2H-molybdenum sulfoselenide [No. 186] by r2SCAN+rVV10 → band-gap shift per unit pressure -85.9 meV/GPa, calculated V(dE_g/dV) 3.53 eV, calculated derivative of the smallest direct gap with respect to ln V -0.77 eV, bulk modulus −V(∂P/∂V) 41.1 GPa
orthorhombic CdMgTeSe [No. 24] by r2SCAN+rVV10 → band-gap shift per unit pressure 55.8 meV/GPa, calculated V(dE_g/dV) -2.54 eV, calculated derivative of the smallest direct gap with respect to ln V -2.54 eV, bulk modulus −V(∂P/∂V) 45.5 GPa
monoclinic Rh₃Ca₂O₈ [No. 12] by r2SCAN meta-GGA → band-gap shift per unit pressure -4.5 meV/GPa, calculated V(dE_g/dV) 0.60 eV, calculated derivative of the smallest direct gap with respect to ln V 0.78 eV, d ln μ/d ln V of the magnetic moment μ 0.47, bulk modulus −V(∂P/∂V) 134 GPa
InAsO4 [I41/a] by r2SCAN meta-GGA → band-gap shift per unit pressure 52.5 meV/GPa, calculated V(dE_g/dV) -7.99 eV, calculated derivative of the smallest direct gap with respect to ln V -7.91 eV, bulk modulus −V(∂P/∂V) 152 GPa